DFT results

## hexagonal Ga4Se3S (No. 186), holes
r²SCAN with spin–orbit coupling results
Seebeck coefficient at 600 K (doping 1e+18 per cm³): 557 μV/K
Seebeck coefficient at 600 K (doping 1e+19 per cm³): 359 μV/K
Seebeck coefficient at 600 K (doping 1e+20 per cm³): 163 μV/K

## tetragonal Ti5V3 (No. 123)
HSE06 hybrid DFT results
density of states within about 0.2 eV of the Fermi level: 1.446 states/eV per atom

## BaLaCuSe2S (Cmcm)
r²SCAN+rVV10 results
field gradient Vzz (Ba): 2.52 ×10²¹ V/m²
field gradient's asymmetry (Ba): 0.53
quadrupole coupling size (Ba): 14.4 MHz
highest NQR line (Ba): 7.51 MHz
field gradient Vzz (La): -3.97 ×10²¹ V/m²
field gradient's asymmetry (La): 0.65

## orthorhombic Cu2SnSiTe4 (No. 42)
HSE06 hybrid DFT results
computed band gap: 0.2 eV

## tetragonal CoRh4Pt (No. 123)
r2SCAN meta-GGA results
colour CIELAB (L*): 91
colour CIELAB (a*): -1
colour CIELAB (b*): 4
colour CIELAB (C*): 4

## orthorhombic NbWRuC3 (No. 38)
MS-B86bl results
density of states within about 0.2 eV of the Fermi level: 0.274 states/eV per atom

## orthorhombic Y7Ni2Se2 (No. 44)
r2SCAN meta-GGA results
magnetisation: 0.053 T
spin polarisation at Fermi level: 29 %

## tetragonal HfPt9Zn2 (No. 123), Ni-for-Pt substitution (site 3 of 4), substituted fraction x = 1/18
r²SCAN+rVV10 results
substitution energy: 0.3 eV